First-principles data

Sr2Cu3O5 (space group Cmmm), Cu 2p core level, reference: copper, in space group 225 by r2SCAN meta-GGA (remark: Divalent Cu's line probably comes out about 2 eV too low, so even the shift's sign may be wrong) => initial-state shift 0.07 eV